Ni4La2Sb3As [P-4m2]
functional: DFT-r2SCAN
absolute value of eQV_zz/h at the arsenic nucleus: 88.1 MHz
highest As NQR frequency: 44.1 MHz

SnAuBa2Se5 [Cmc21]
functional: r²SCAN+rVV10
mean atomic volume: 28.4 Å³/atom

HgTlNO3Cl2 [P63/mmc]
functional: DFT-HSE06
theoretical minimum vertical band gap: 4.964 eV

CrPO4F [C2/c], neutral interstitial P (P_{i}), 28-atom supercell
functional: AK13
total magnetization of the cell: 13 μ_B
largest on-site spin moment: 3.796 μ_B

Mn2VTa [Pmma]
functional: DFT-r2SCAN
L*: 78
CIELAB red-green coordinate a*: 1
yellowness (b*): -1
chroma in the CIE L*a*b* colour space: 1

MgVO5P [P-1]
functional: r²SCAN+U
C24: 7.1 GPa
C25: 8.7 GPa
C26: -9.7 GPa
C34: 5.3 GPa
C35: -13.6 GPa
C36: -14.8 GPa

Mo9Se11 [P63/m]
functional: DFT-r2SCAN
plasma energy: 0.75 eV
√⟨v_F²⟩: 1.10 ×10⁵ m/s
ρ0 × λ: 109 ×10⁻¹⁶ Ω m²
ωp,min: 0.56 eV
plasma frequency along the direction where it is highest: 0.83 eV
figure of merit ρλ along the optimal transport axis: 92.6 ×10⁻¹⁶ Ω m²

Fm-3m PbS(100) on R3c Ag3AsS3(11-20)
functional: r²SCAN+rVV10 with HSE06 band edges
valence band offset of PbS with respect to Ag3AsS3: 0.0619 eV
conduction band offset of PbS with respect to Ag3AsS3: -1.27 eV

Na2PtBr4 [I4/mmm]
functional: r²SCAN+rVV10
5d orbital population per Pt atom (occupied states): 8.8
Pt 5d-band center vs. VBM (occupied states): -1.66 eV
4p orbital population per Br atom (occupied states): 5.5
Br 4p-band center vs. VBM (occupied states): -2.60 eV

AuBa5 [P4/mmm]
functional: DFT-r2SCAN
volume scaling exponent of the magnetic moment: 0.00
bulk modulus of elasticity: 12.4 GPa

In15GaTe8S16 [Cm]
functional: HSEsol
net magnetic moment μ: 0.00 μ_B/atom

RhAlCdO4 [P4122]
functional: DFT-r2SCAN
4d orbital population per Cd atom (occupied states): 9.9
Cd 4d-band center vs. VBM (occupied states): -7.53 eV
3p orbital population per Al atom (occupied states): 0.6
Al 3p-band center vs. VBM (occupied states): -5.14 eV
4d orbital population per Rh atom (occupied states): 7.4
Rh 4d-band center vs. VBM (occupied states): -1.81 eV

InScSe3 [Cmc21]
functional: r²SCAN and r²SCAN+rVV10
remark: signs depend on the cell's orientation
r13 (ionic): 1.11 pm/V
r23 (ionic): 1.61 pm/V
r33 (ionic): 2.24 pm/V
r42 (ionic): 0.45 pm/V
r51 (ionic): -0.83 pm/V

AlGa2La [Ama2]
functional: DFT-r2SCAN
density of states at the Fermi level: 0.31 per eV per atom

largely disordered Zr3Pt on amorphous ZrO2 with 2 O/nm² between them
functional: r²SCAN with HSE06 band edges
remark: a learned potential made the glass; doubtful
ΦBp: 4.258 eV

non-crystalline La2O3-TiO2-ZrO2-HfO2 (molar ratio 32.5:30.5:21.2:15.9)
functional: r²SCAN+rVV10
remark: a learned potential made the glass
harmonic cV at 100 K: 0.170 J g⁻¹ K⁻¹
harmonic cV at 150 K: 0.250 J g⁻¹ K⁻¹
harmonic cV at 200 K: 0.308 J g⁻¹ K⁻¹
harmonic cV at 250 K: 0.350 J g⁻¹ K⁻¹
harmonic cV at 300 K: 0.379 J g⁻¹ K⁻¹
harmonic cV at 400 K: 0.416 J g⁻¹ K⁻¹

Cu2B2SeS3 [C2]
functional: DFT-r2SCAN
remark: signs depend on the cell's orientation
e14 component of the piezoelectric stress tensor: 0.18 C/m²
e16 component of the piezoelectric stress tensor: -0.07 C/m²
e21 component of the piezoelectric stress tensor: -0.03 C/m²
e22 component of the piezoelectric stress tensor: -0.02 C/m²
e23 component of the piezoelectric stress tensor: -0.04 C/m²
e25 component of the piezoelectric stress tensor: 0.06 C/m²

erbium iodide (ErI3) [C2/m]
functional: r²SCAN+rVV10
intralayer electron effective mass: 0.71 m₀
n-type DOS effective mass: 1.0 m₀
300 K effective density of conduction-band states NC: 2.5e+19 per cm³
gap to the next-higher conduction band: 0.26 eV
hole effective mass: 1.3 m₀
hole effective mass parallel to the layers: 2.1 m₀

PtMg2S4 [Imma]
functional: DFT-r2SCAN
enthalpy of formation: -1.04 eV/atom

Bi2RhCoZr2 [Pm]
functional: DFT-r2SCAN
theoretical Eg (direct): 0.98 eV
theoretical band gap with SOC: 0.82 eV

P-3m1 HfSe2(0001) on P42/mnm MgF2(110)
functional: r²SCAN+rVV10 with HSE06 band edges
valence band offset of HfSe2 with respect to MgF2: 5.53 eV
conduction band offset of HfSe2 with respect to MgF2: -3.11 eV

AlCuPtPd [Pmmm]
functional: DFT-r2SCAN
absolute value of eQV_zz/h at the copper nucleus: 16.5 MHz
highest Cu NQR frequency: 8.34 MHz
zz component of the Al electric-field-gradient tensor in its principal axis system: 0.62 ×10²¹ V/m²
asymmetry parameter of the electric field gradient at Al: 0.16
absolute value of eQV_zz/h at the aluminum nucleus: 2.20 MHz
highest Al NQR frequency: 0.657 MHz

RuCaBa3O6 [R-3c]
functional: r²SCAN shifted to the HSE06 gap
RI (long-wavelength limit): 2.09
electronic contribution to the dielectric constant: 4.38
index of refraction at 589 nm: 2.13
zero-frequency electronic birefringence Δn(0): 0.059
birefringence at 589 nm: 0.053
direct absorption onset at α = 1 μm⁻¹: 1.98 eV

BiCu2F6 [C2/m]
functional: DFT-r2SCAN
mean atomic volume: 14.2 Å³/atom

calcium gallate (CaGa2O4) [Pna21], Li at the Ca position (Li_{Ca}), 4a (0.18, 0.49, 0.05)
functional: DFT-HSE06
charge-state transition level (3+/0) referenced to the VBM: 0.73 eV
charge-state transition level (3+/0) under the CBM: 4.14 eV
charge-state transition level (0/-) referenced to the VBM: 1.19 eV
charge-state transition level (0/-) under the CBM: 3.68 eV

C6H10Cl2CuN14 [P21/c]
functional: r²SCAN+rVV10
NN C–H separation: 1.08 Å
closest N–N contact distance: 1.14 Å
NN C–N separation: 1.32 Å
NN Cu–N separation: 1.98 Å
NN Cu–Cl separation: 2.30 Å

Mo3WV3 [P21/m]
functional: DFT-r2SCAN
mean Bader atomic volume of vanadium: 11.0 Å³
mean Bader atomic volume of tungsten: 19.4 Å³
mean Bader atomic volume of molybdenum: 16.5 Å³

Y4Se5S [C2/m]
functional: r²SCAN+rVV10
net magnetic moment μ: 0.00 μ_B/atom

BiSn4Ba3 [Cmc21]
functional: r²SCAN+rVV10
bulk elastic modulus: 33 GPa

TiPbTeO6 [P312]
functional: DFT-r2SCAN
net magnetic moment μ: 0.00 μ_B/atom

Ca3SnF2 [Cmcm]
functional: optB86b-vdW
remark: doubtful: it includes the strain energy of another functional's geometry
enthalpy of formation: -2.40 eV/atom

CrSc2MnO6 [P21/c]
functional: r²SCAN+U and HSE06
wavenumber of the highest-lying longitudinal polar phonon: 782 1/cm